Simulation summary

NaLi2PaS4 [P2/m] by r²SCAN → number of 6d electrons per protactinium atom in filled states 2.8, number of 5f electrons per protactinium atom in filled states 1.7, occupied Pa 5f band center relative to the valence band maximum -1.12 eV, number of 3p electrons per sulfur atom in filled states 4.7, occupied S 3p band center relative to the valence band maximum -1.63 eV
Ta5RhPt4 [P4/mmm] by r²SCAN → number of 5d electrons per tantalum atom in filled states 4.0, occupied Ta 5d band center relative to the Fermi level -2.74 eV, number of 4d electrons per rhodium atom in filled states 8.2, occupied Rh 4d band center relative to the Fermi level -3.19 eV, number of 5d electrons per platinum atom in filled states 8.8, occupied Pt 5d band center relative to the Fermi level -4.42 eV